First-principles data

Compound & Space group & Method & Result \\
\hline
tetragonal VAlNaO$_{4}$ & I$\bar{4}$, No. 82 & HSE & unit cell volume 205.8 Å³; number of formula units Z 2 \\
tetragonal TaK$_{2}$FrO$_{4}$ & I$\bar{4}$2m, No. 121 & GGA-PBEsol & unit cell volume 345.4 Å³; number of formula units Z 2 \\
monoclinic VBa$_{2}$SeS$_{3}$ & P2$_{1}$, No. 4 & PET-OMat-S (machine-learned potential) & volume of the conventional unit cell 410.1 Å³; number of atoms in the cell 14 \\
monoclinic InGeS$_{3}$ & C2/m, No. 12 & r2SCAN+D3(BJ) & unit cell volume (Z = 4) 451.2 Å³; volume per atom 22.56 Å³ \\
tetragonal Pt$_{2}$Ge & I4/mmm, No. 139 & GGA-PBE & volume of the conventional unit cell 102.5 Å³; number of atoms in the cell 6 \\
tetragonal Bi$_{2}$Au$_{2}$O$_{2}$SSe & P4mm, No. 99 & SevenNet-l3i5+D3(BJ) (machine-learned potential) & unit cell volume 143.3 Å³; number of atoms in the cell 8 \\
Mg8SSe7 & P3m1 & GGA-PBEsol & unit cell volume 410.7 Å³; number of formula units Z 1 \\
wurtzite SiGe & - & GFN1-xTB (tight binding) & unit cell volume 92.63 Å³; number of formula units Z 2; volume per atom 23.16 Å³ \\
rhombohedral InCdSbTe & R3m, No. 160 & GGA-PBEsol & unit cell volume (hexagonal axes) 413.9 Å³; number of formula units Z 3 \\
Heusler SnTiNi$_{2}$ & - & r²SCAN & unit cell volume (Z = 4) 223.2 Å³ \\
trigonal TiMg$_{4}$SiO$_{8}$ & P3m1, No. 156 & GGA-PBEsol & conventional cell volume (14 atoms) 152.4 Å³ \\
Sc3AlC4 & Immm & r²SCAN & volume of the conventional unit cell 185.0 Å³; number of formula units Z 2; volume per atom 11.56 Å³ \\
hexagonal Rh$_{3}$Ho$_{7}$ & P6$_{3}$mc, No. 186 & r²SCAN & cell volume V 498.2 Å³; number of formula units Z 2 \\
rhombohedral Zn$_{4}$Si$_{3}$GeO$_{12}$ & R3, No. 146 & MACE-MPA-0 (machine-learned potential) & conventional cell volume (hexagonal axes) 542.3 Å³; number of formula units Z 3 \\
orthorhombic Pd$_{4}$CaB & Pnma, No. 62 & r²SCAN & cell volume V (24 atoms) 385.2 Å³ \\
rhombohedral ordered InAl$_{0.5}$Ga$_{0.5}$Se$_{3}$ & R3m, No. 160 & PET-MAD-S 1.6+D3(BJ) (machine-learned potential) & conventional cell volume (hexagonal axes) 759.7 Å³; number of atoms in the cell 30 \\